Computed values

- tetragonal Rb<sub>2</sub>SnIBr<sub>5</sub> [I4mm]: r²SCAN+rVV10 field gradient Vzz (Rb) -0.60 ×10²¹ V/m², field gradient's asymmetry (Rb) 0.01, quadrupole coupling size (Rb) 1.95 MHz, highest NQR line (Rb) 0.976 MHz, field gradient Vzz (Sn) -0.81 ×10²¹ V/m², field gradient's asymmetry (Sn) 0.00
- monoclinic C<sub>9</sub>H<sub>8</sub>Br<sub>2</sub>O [P2<sub>1</sub>/c]: r²SCAN+rVV10 field gradient Vzz (O) -16.0 ×10²¹ V/m², field gradient's asymmetry (O) 0.98, quadrupole coupling size (O) 9.92 MHz, highest NQR line (O) 2.63 MHz
- rhombohedral YBiFe<sub>2</sub>O<sub>6</sub> [R3]: r²SCAN+U field gradient Vzz (Y) 6.95 ×10²¹ V/m², field gradient's asymmetry (Y) 0.00, field gradient Vzz (Bi) -7.46 ×10²¹ V/m², field gradient's asymmetry (Bi) 0.00, quadrupole coupling size (Bi) 76.1 MHz, highest NQR line (Bi) 12.7 MHz
- triclinic C<sub>7</sub>H<sub>8</sub>O<sub>9</sub>PbS [P-1]: r²SCAN+rVV10 field gradient Vzz (Pb) -17.1 ×10²¹ V/m², field gradient's asymmetry (Pb) 0.80, field gradient Vzz (S) 1.39 ×10²¹ V/m², field gradient's asymmetry (S) 0.93, quadrupole coupling size (S) 2.33 MHz, highest NQR line (S) 1.32 MHz
- orthorhombic V<sub>12</sub>Ga<sub>3</sub>P [Pmmm]: r²SCAN field gradient Vzz (P) -1.23 ×10²¹ V/m², field gradient's asymmetry (P) 0.37
- trigonal Ti(HPO<sub>3</sub>)<sub>2</sub> [P-3]: r²SCAN+U+rVV10 field gradient Vzz (Ti) 0.61 ×10²¹ V/m², field gradient's asymmetry (Ti) 0.00, quadrupole coupling size (Ti) 3.62 MHz, highest NQR line (Ti) 0.775 MHz, field gradient Vzz (H) 1.68 ×10²¹ V/m², field gradient's asymmetry (H) 0.00
- hexagonal TaNbS<sub>4</sub> [P-6m2]: r²SCAN+rVV10 field gradient Vzz (Ta) -16.4 ×10²¹ V/m², field gradient's asymmetry (Ta) 0.00, quadrupole coupling size (Ta) 1254 MHz, highest NQR line (Ta) 269 MHz, field gradient Vzz (Nb) -7.65 ×10²¹ V/m², field gradient's asymmetry (Nb) 0.00
- CaNiSi [P21/c]: r²SCAN field gradient Vzz (Ca) -1.14 ×10²¹ V/m², field gradient's asymmetry (Ca) 0.36, quadrupole coupling size (Ca) 1.13 MHz, highest NQR line (Ca) 0.239 MHz, field gradient Vzz (Ni) -2.06 ×10²¹ V/m², field gradient's asymmetry (Ni) 0.77
- orthorhombic K<sub>2</sub>Th<sub>2</sub>S<sub>5</sub> [Cmce]: r²SCAN+rVV10 field gradient Vzz (K) -2.06 ×10²¹ V/m², field gradient's asymmetry (K) 0.72, quadrupole coupling size (K) 3.01 MHz, highest NQR line (K) 1.63 MHz, field gradient Vzz (Th) -6.76 ×10²¹ V/m², field gradient's asymmetry (Th) 0.14
- tetragonal LaYAs [I4/mmm]: r²SCAN+rVV10 field gradient Vzz (La) -25.1 ×10²¹ V/m², field gradient's asymmetry (La) 0.35, quadrupole coupling size (La) 125 MHz, highest NQR line (La) 26.4 MHz, field gradient Vzz (Y) -4.46 ×10²¹ V/m², field gradient's asymmetry (Y) 0.00
- tetragonal CaPd<sub>2</sub>Si<sub>2</sub> [P4/nmm]: r²SCAN field gradient Vzz (Ca) 0.92 ×10²¹ V/m², field gradient's asymmetry (Ca) 0.00, quadrupole coupling size (Ca) 0.903 MHz, highest NQR line (Ca) 0.193 MHz
- Ti2NiRh2 [Cmc21]: r²SCAN field gradient Vzz (Ni) 1.08 ×10²¹ V/m², field gradient's asymmetry (Ni) 0.36, quadrupole coupling size (Ni) 4.23 MHz, highest NQR line (Ni) 2.16 MHz